crystal	symmetry	theory	remark	magnetic moment per formula unit [μB]
tetragonal Co2Ni	I4/mcm	SCAN	another spin order may be lower	4.56